LDA predicts that Rb2MgI2Cl2 (I4/mmm, no. 139) (remark: doubtful: the cell and its end members may not have kept one structure) has an excess enthalpy over a mechanical mixture of I4/mmm Rb2MgI4 and I4/mmm Rb2MgCl4 of 93.67 meV per atom.